Computed values

Compound & Theory & Remark & Result \\
\hline
orthorhombic InBr (010) deposited on cubic MgSe$_{2}$ (100) & r²SCAN+rVV10 & - & interface separation energy 0.35 J m-2; closest atomic contact across the interface 3.04 angstrom; interface dipole Δ -0.32 eV \\
Fd-3m YIr2(111) on P63/mmc LiO(0001) & r²SCAN+rVV10 & this method failed a lab check: work of separation & interface separation energy 6.70 J m-2 \\
Pm-3m YZn(110) on Fddd TiGe2(010), fit 3 & r²SCAN+rVV10 & - & interface separation energy 2.17 J m-2; closest atomic contact across the interface 2.44 angstrom; contact potential difference Φ(YZn) − Φ(TiGe$_{2}$) -0.875 eV \\
Fm-3m KI(110) on R3m GeTe(11-20) & r²SCAN+rVV10 & - & interface separation energy 0.23 J m-2; closest atomic contact across the interface 3.16 angstrom; interface dipole Δ -0.62 eV \\
PbFCl-type BaHBr (101) deposited on hexagonal MoSe$_{2}$ (0001) & r²SCAN+rVV10 & - & interface separation energy 0.211 J m-2; closest atomic contact across the interface 3.32 angstrom; interface dipole Δ 0.161 eV \\
Pm-3m SrHg(111) on P6/mmm BaAg5(0001) & r²SCAN+rVV10 & - & interface separation energy 1.76 J m-2; closest atomic contact across the interface 2.96 angstrom; contact potential difference Φ(SrHg) − Φ(BaAg$_{5}$) -1.56 eV \\
Pmmn CrSBr(001) on Fd-3m ZnGa2O4(110) & r²SCAN+rVV10 & - & interface separation energy 0.280 J m-2; closest atomic contact across the interface 3.05 angstrom; interface dipole Δ -0.358 eV \\
Be (0001) deposited on rhombohedral MoB2-structured MoB$_{2}$ (10$\bar{1}$4) & r²SCAN+rVV10 & - & work of interfacial separation per unit area 3.31 J m-2; work of adhesion (limited to the metal's work of cohesion) 3.31 J m-2; contact angle θ 49 °; equilibrium interfacial distance d$_{0}$ 1.54 angstrom \\